First-principles data

Crystal & Space group & Method & Remark & Result \\
\hline
K₂ThBr₄Cl₂ & #12 & r2SCAN+rVV10 & - & unit cell volume (18 atoms) 613.8 Å³ \\
NiGa$_{2}$Se$_{4}$ & I-42m & GGA-PBE & - & conventional cell volume 341.1 Å³; number of formula units Z 2; volume per atom 24.36 Å³ \\
ordered Al$_{1.5}$Ga$_{2.5}$C$_{3}$ & Pm & GGA-PBEsol & doubtful: two programs disagree under PBEsol & unit cell volume 167.0 Å³; number of atoms in the cell 14 \\
BaCaBi & P4/nmm & HSE & - & cell volume V 239.3 Å³; number of formula units Z 2 \\
FeCo6Zn & P-6m2 & r²SCAN & - & unit cell volume 89.04 Å³; number of formula units Z 1; volume per atom 11.13 Å³ \\
MnScSb$_{2}$ & P-3m1 & HSE12 & - & cell volume 97.71 Å³; number of formula units Z 1 \\
disodium hexabromoplatinate (Na$_{2}$PtBr$_{6}$) & P2$_{1}$/c & r2SCAN+rVV10 & - & unit cell volume 478.3 Å³; number of formula units Z 2; volume per atom 26.57 Å³ \\
KNi$_{4}$Se$_{4}$ & Cmmm & r²SCAN & - & volume of the conventional unit cell (Z = 2) 401.2 Å³ \\
AgCd2GaTe4 & Pmn21 & r2SCAN+D4 & - & volume of the conventional unit cell (Z = 2) 520.3 Å³ \\
ordered Ga$_{0.4}$Al$_{0.6}$ & C2/m & GGA-PBE & - & unit-cell volume (10 atoms) 172.3 Å³; volume per atom 17.23 Å³ \\
Li2BeAs & P4/nmm & r²SCAN & - & cell volume V 133.1 Å³; number of formula units Z 2; volume per atom 16.64 Å³ \\
Ti$_{2}$NbMoN$_{2}$ & Imm2 & HISS & - & volume of the conventional unit cell (Z = 2) 147.3 Å³ \\
wurtzite indium monophosphide & P6$_{3}$mc & GGA-PBEsol & - & unit cell volume (Z = 2) 101.5 Å³ \\
SnGe4Te5 & R3m & r2SCAN+rVV10 & - & volume of the unit cell (hexagonal axes, 30 atoms) 841.8 Å³; volume per atom 28.06 Å³ \\
CdO & P63/m & GGA-PBEsol & - & unit-cell volume 236.3 Å³; number of atoms in the cell 12 \\
Ba$_{4}$RhAg & C2/c & r²SCAN & - & volume of the conventional unit cell (Z = 4) 993.1 Å³ \\
Si$_{2}$CGe & R3m & PET-MAD-S 1.6 (machine-learned potential) & - & conventional cell volume (hexagonal axes, 12 atoms) 181.7 Å³ \\
Sr$_{4}$CrRe$_{2}$O$_{12}$ & R-3m & r2SCAN+U & - & unit cell volume (hexagonal axes) 701.1 Å³; number of atoms in the cell 57 \\
Ba$_{2}$BiInO$_{6}$ & Fm-3m & r²SCAN & - & unit cell volume 607.2 Å³; number of formula units Z 4 \\
Mg$_{2}$CdSe$_{2}$Te & Cmc2$_{1}$ & GGA-PBEsol & - & unit cell volume (Z = 4) 691.6 Å³; volume per atom 28.81 Å³ \\
CrAsS$_{2}$ & C2/m & HSE & - & unit cell volume (8 atoms) 153.1 Å³ \\
NiSi & Pmmn & GGA-PBEsol & - & unit cell volume (4 atoms) 45.29 Å³ \\
cobalt monoboride (CoB) & P-6m2 & DFT-LDA & - & unit cell volume (2 atoms) 15.86 Å³; volume per atom 7.931 Å³ \\
caesium tetrafluoroaluminate (CsAlF$_{4}$) & P4/mmm & r2SCAN+SOC & - & unit cell volume 89.88 Å³; number of atoms in the cell 6 \\
Dy$_{2}$MgTa$_{2}$WN$_{6}$ & Cmcm & r²SCAN & - & cell volume 543.4 Å³; number of formula units Z 4; volume per atom 11.32 Å³ \\
Rb2ZrF6 & P-3m1 & PBE+D3 & - & cell volume 160.3 Å³; number of formula units Z 1 \\
ordered ZnS$_{0.8}$Se$_{0.2}$ & I-4m2 & Stillinger-Weber (force field) & - & cell volume 408.9 Å³; number of atoms in the cell 20 \\
YGa$_{3}$ & Pm-3m & HSE & - & unit cell volume 77.84 Å³; number of atoms in the cell 4; volume per atom 19.46 Å³ \\
ScSeS & C2/m & r²SCAN & - & volume of the conventional unit cell (12 atoms) 272.2 Å³ \\
Ba2Ag2Bi2Se5S & Pm & r²SCAN & - & volume of the unit cell (12 atoms) 345.8 Å³ \\
Pb3C2Ge & Imm2 & GGA-PBEsol & - & volume of the unit cell (12 atoms) 265.2 Å³ \\
Cr$_{2}$Mn$_{2}$Ge$_{2}$C & I4/mmm & r2SCAN+rVV10 & - & unit cell volume (Z = 2) 196.1 Å³ \\